| crystal | symmetry | case | functional | remark | result |
|---|---|---|---|---|---|
| Sr-Mg-Pt-Ga compound Sr2MgPt4Ga3 | P-4m2 | - | r²SCAN | - | energy width ΔE of the hyperbolic window 0.00 eV; mean imaginary dielectric constant ε₂ due to interband transitions at wavelengths of 800 to 2500 nm 45 |
| lithium nickel tin oxide Li5Ni5Sn2O12 | C2 | - | r²SCAN+U | - | formation energy relative to the convex hull 16 meV atom⁻¹; mass density 5.63 g/cm3; energy of formation including the spin-orbit interaction -1.713 eV/atom |
| YSbAt6 | C2 | - | r²SCAN+rVV10 | - | formation energy relative to the convex hull 6 meV atom⁻¹; mass density 6.81 g/cm3; energy of formation including the spin-orbit interaction -0.658 eV/atom |
| Ni-Pt compound NiPt3 | Pmmm | - | r²SCAN+rVV10 | - | total magnetic moment per atom 0.52 μB per atom |
| Sc-Rh-In-Ga compound Sc4RhInGa2 | R-3m | (10-10)-oriented surface, 4.1 Å film | HSE12s | - | DOS near E_F (about ±0.2 eV) 0.768 states/eV per atom |
| Lu-Au compound LuAu2 | P6/mmm | +3.6% uniaxial strain along [0001] | vdW-DF-cx | without LO-TO splitting | highest-frequency Γ mode without LO–TO splitting 171 cm⁻¹ |
| La6Ge2SiTe3 | C2/m | - | r²SCAN+rVV10 | - | worst-axis resistivity scaling figure of merit ρ_0 × λ 292 ×10⁻¹⁶ Ω m² |
| Ag8Hf3Sn(PO4)8 | P-1 | - | r²SCANh | - | volume 14.0 Å3/atom |